With MACE-MPA-0 (machine-learned potential), we obtain for V2Hf2C3 [No. 160] a volume of 11.9 Å^3/atom. With r²SCAN, we obtain for Nb2(PO4)3 [No. 15] a magnetization of 0.047 T and a degree of spin polarisation at the Fermi energy of 100 %. With r²SCAN, we obtain for AcPt2Pb [Pmma] an imaginary part of the interband dielectric function at 0.5 eV of 56, an imaginary part of the interband dielectric function at 0.75 eV of 42, an imaginary part of the interband dielectric function at 1 eV of 28, an imaginary part of the interband dielectric function at 1.25 eV of 22, an imaginary part of the interband dielectric function at 1.5 eV of 22 and an imaginary part of the interband dielectric function at 2 eV of 20. Calculations on K4Cr2O7 [No. 5] with HSE yield a calculated bandgap energy of 2.38 eV. Calculations on SrCaGe(001) [Pnma]/Al2O3(0001) [R-3c] with r2SCAN+rVV10 yield an interfacial work of separation of 2.03 J/m², a shortest interatomic distance across the interface of 2.35 Å and a dipole-induced potential shift at the interface of 1.25 eV. Calculations on Li on Sr's site in SrLaSbTe [R3m] with r2SCAN+rVV10 with HSE06 band edges yield a (0/-) acceptor level above the valence band of 0.03 eV and a (0/-) acceptor level below the conduction band of 0.89 eV. Calculations on the Mössbauer signal from 121Sb nuclei in Cs2NaGeSb2 [No. 72] with r2SCAN+rVV10 yield a Sb isomer shift relative to InSb of 0.22 mm/s, an eQV_zz(Sb) of 12.29 mm/s, an antimony electric field gradient (V_zz) of -28.0 ×10²¹ V/m² and an antimony electric field gradient (EFG) asymmetry parameter of 0.49. Calculations on Sr2CaCu4O8 [No. 65] with r²SCAN (remark: elastically unstable) yield a second-order elastic constant C44 of -19.2 GPa, a second-order elastic constant C55 of 72.0 GPa and a second-order elastic constant C66 of 65.9 GPa.